DFT results

tetragonal CrAu4 [I4/m, #87] / GGA-PBEsol (remark: doubtful) / spin polarization near the Fermi level: 36.36 %
monoclinic EuLaI4 [C2/c, #15], I-site Cl (site 2 of 2), 1 in 16 / GGA-PBEsol / spin polarization near the Fermi level: 15.77 % / net μ_spin per cell: 28.25 μ_B / maximum local spin moment: 6.950 μ_B